La3CeO6 in No. 148
functional: r²SCAN+U
occupation n_4f per Ce atom: 1.2
VBM-referenced center of mass of the occupied Ce 4f partial DOS: -0.58 eV
occupation n_2p per O atom: 4.8
VBM-referenced center of mass of the occupied O 2p partial DOS: -4.37 eV